DFT results

compound & space group & theory & result \\
\hline
Na3CaLaN & P3m1 & vdW-DF-cx & unit-cell volume (6 atoms) 178.9 Å³; volume per atom 29.81 Å³ \\
thallium bismuth selenide (TlBiSe2) & C2/m & GGA-PBE & unit cell volume (Z = 2) 245.7 Å³ \\
TaRuAl intermetallic & Cmcm & r²SCAN & cell volume V 188.3 Å³; number of atoms in the cell 12; volume per atom 15.69 Å³ \\
barium yttrium iron oxide (BaYFe3O7) & P312 & r²SCAN & unit cell volume (Z = 1) 174.0 Å³ \\
Sc2Ti2CrAl3 intermetallic & I-4m2 & r²SCAN & unit cell volume 269.8 Å³; number of formula units Z 2 \\
silver phosphide (AgP2) & P21/c & PET-OMAD-S (machine-learned potential) & unit cell volume (12 atoms) 219.7 Å³ \\
Pb6Cd2TeSSe6 & I4mm & r²SCAN & volume of the unit cell 908.3 Å³; number of formula units Z 2 \\
Li2BiNbO6 & R3 & PET-MAD-S 1.6+D3(BJ) (machine-learned potential) & volume of the unit cell (hexagonal axes) 325.0 Å³; number of atoms in the cell 30; volume per atom 10.83 Å³ \\